First-principles data

r²SCAN gives AlCu [Pmmn] (+2.4% biaxial strain in the (010) plane) a lowest optical phonon at the zone centre (negative if imaginary) of 119.6 cm⁻¹. PBEsol predicts that NiCuAl [P3m1, no. 156] has a lowest optical phonon at the zone centre (negative if imaginary) of 111.7 cm⁻¹, a resistivity from phonons at 300 K (in the basal plane) of 8.865 μΩ cm, a resistivity from phonons at 300 K (along c) of 6.215 μΩ cm, an electron-phonon coupling constant λ of 0.218 and an electrons' mean free path at 300 K of 11.85 nm. PBEsol gives CoTi2 [Fm-3m, no. 225] a lowest optical phonon at the zone centre (negative if imaginary) of 246.2 cm⁻¹. MACE-MPA-0 (machine-learned potential) predicts that Pd3Cu3Sn2 [P-6m2, no. 187] has a lowest optical phonon at the zone centre (negative if imaginary) of 55.19 cm⁻¹.